With DFT-r2SCAN, we obtain for Al<sub>4</sub>Gd<sub>4</sub>O<sub>11</sub> (Pm) an electrons per atom (filled shells, O 2p) of 5.0 and a band centre from the valence band top (filled shells, O 2p) of -5.69 eV.